Calculated properties

AgCd2InSe4 [I-42m], substitutional fluorine impurity at the selenium site by HSE06 -> (+/0) thermodynamic transition level above the valence band edge 1.18 eV, (+/0) thermodynamic transition level below the conduction band edge 0.01 eV
Zr2IrZn16 [R3m] by r²SCAN -> optical absorption per unit volume of a small spherical particle in water between 400 and 700 nm 12 μm²/μm³, optical absorption per unit volume of a small spherical particle in water between 700 and 1350 nm 5.1 μm²/μm³
a-LaAlO3, substitutional gallium impurity at the lanthanum site, site-averaged by HSE06 (remark: this method missed its lab check; a learned potential made the glass) -> ε_vert(-1→0) − E_VBM 1.90 eV, vertical (Franck–Condon) -1 → 0 transition level below the CBM 3.37 eV, ε_vert(-1→-2) − E_VBM 5.13 eV, vertical (Franck–Condon) -1 → -2 transition level below the CBM 0.14 eV, ε_vert(-2→-1) − E_VBM 1.72 eV, vertical (Franck–Condon) -2 → -1 transition level below the CBM 3.55 eV
ordered Hf2Sn0.5Si0.5 [P4/mcc] by r²SCAN -> modulus of elasticity in shear 88.1 GPa, tensile modulus 217 GPa, lateral contraction ratio ν 0.23, density 11.7 g cm⁻³, inverse volume compressibility 133 GPa, elastic anisotropy index Aᵁ 0.15
a-Si0.455N0.545:H (4.7 at.% H, 2.8 g/cm3) by r²SCAN+rVV10 (remark: a learned potential made the glass) -> harmonic specific heat at 100 K 0.165 kJ/(kg K), harmonic specific heat at 150 K 0.324 kJ/(kg K), harmonic specific heat at 200 K 0.474 kJ/(kg K), harmonic specific heat at 250 K 0.606 kJ/(kg K), harmonic specific heat at room temperature 0.716 kJ/(kg K), harmonic specific heat at 400 K 0.880 kJ/(kg K)
CoH2Br2 [C2/m] by r²SCAN+U+rVV10 -> energy above the hull (EAH) 11 meV atom⁻¹, density 3.56 g cm⁻³
ordered Hf0.75Ti0.25C [Pmmm], neutral titanium on the hafnium site (site 2 of 2), 32-atom supercell by r²SCAN -> mean outward displacement of first-shell atoms from the defect site -0.036 Å, maximum host-atom displacement Δr_max 0.040 Å
Gd4IrCd [F-43m] by r²SCAN -> K0 61 GPa